Calculated properties

rhombohedral scandium gallium aluminum sulfide ScGaAl2S6 (No. 146) was studied in MACE-MPA-0 (machine-learned potential), where its conventional cell volume (hexagonal axes) equals 561.7 Å³ and its number of formula units Z equals 3.
cubic Pt-Pd compound Pt7Pd (No. 225) was studied in PET-OMat-S (machine-learned potential), where its volume of the unit cell equals 498.0 Å³ and its number of formula units Z equals 4.
Within DFT-HSE06, trigonal yttrium silver sulfide YAgS2 (No. 164) is found to have a unit cell volume of 86.88 Å³ and a number of atoms in the cell of 4.
orthorhombic magnesium cobalt oxide MgCoO2 (No. 40) was studied in rigid-ion Morse (force field), where its unit-cell volume equals 401.9 Å³ and its number of atoms in the cell equals 32.
tetragonal La-Sc-Zn compound LaSc2Zn (No. 99) was studied in DFT-r2SCAN, where its cell volume (4 atoms) equals 101.3 Å³.
Within SevenNet-0 (machine-learned potential), La2ScAlO6 (P-6m2) is found to have a volume of the conventional unit cell of 178.0 Å³ and a number of atoms in the cell of 10.
Within DFT-r2SCAN, Ag2HgGeS2Se2 (Fmm2) is found to have a cell volume V (32 atoms) of 794.5 Å³.
CaZn2O3 (Imm2) was studied in DFT-r2SCAN, where its cell volume equals 160.4 Å³, its number of formula units Z equals 2 and its volume per atom equals 13.37 Å³.
MgO (Pm-3n) was studied in SevenNet-l3i5 (machine-learned potential), where its unit cell volume equals 179.6 Å³ and its number of atoms in the cell equals 12.
Within DFT-r2SCAN, Sc3NiZn2N (Fd-3m) is found to have a cell volume (112 atoms) of 1653 Å³ and a volume per atom of 14.76 Å³.
Within r2SCAN+rVV10, orthorhombic S2Br2 (No. 41) is found to have a volume of the conventional unit cell (Z = 4) of 483.2 Å³.
rhombohedral radium lead phosphide RaPb2P2 (No. 166) was studied in r2SCAN+rVV10, where its unit cell volume (hexagonal axes, Z = 3) equals 463.4 Å³.
tetragonal La-Ag-Ga-Al compound LaAgGa2Al (No. 119) was studied in optPBE-vdW, where its unit-cell volume equals 210.0 Å³ and its number of atoms in the cell equals 10.
tetragonal SiTiN2O (No. 107) was studied in r2SCAN+rVV10, where its conventional cell volume (10 atoms) equals 123.2 Å³ and its volume per atom equals 12.32 Å³.
Within MACE-MPA-0 (machine-learned potential), orthorhombic Ba2Ag2S3O (No. 69) is found to have a unit cell volume (32 atoms) of 774.6 Å³.
Zr2Ni (I4/mcm) was studied in EAM (force field), where its volume of the unit cell (Z = 4) equals 213.4 Å³.
Within DFT-r2SCAN, rhombohedral Cu-Be compound CuBe6 (No. 148) is found to have a unit cell volume (hexagonal axes, Z = 3) of 177.0 Å³ and a volume per atom of 8.430 Å³.
tetragonal Ca-Zr-Mo compound CaZr2Mo (No. 123) was studied in revTPSS, where its cell volume (Z = 1) equals 98.06 Å³.
Within PET-OMat-S (machine-learned potential), trigonal Ti-W-Al compound TiWAl10 (No. 149) is found to have a unit cell volume of 189.4 Å³ and a number of formula units Z of 1.
hexagonal La-Au-Ga compound La3AuGa5 (No. 189) was studied in PET-OMat-S (machine-learned potential), where its volume of the unit cell equals 211.8 Å³ and its number of atoms in the cell equals 9.
rhombohedral Si5GeP8 (No. 166) was studied in MACE-MPA-0 (machine-learned potential), where its unit cell volume (hexagonal axes) equals 740.9 Å³, its number of formula units Z equals 3 and its volume per atom equals 17.64 Å³.
tetragonal Sm16AsS15 (No. 123) was studied in DFT-r2SCAN, where its volume of the conventional unit cell (Z = 1) equals 734.1 Å³.
orthorhombic Ba2MgInZn2Ga4 (No. 21) was studied in MACE-MPA-0 (machine-learned potential), where its cell volume (Z = 2) equals 488.8 Å³.
Within vdW-DF3-opt2, cubic rhodium copper germanide Rh2CuGe (No. 225) is found to have a unit cell volume (16 atoms) of 210.3 Å³.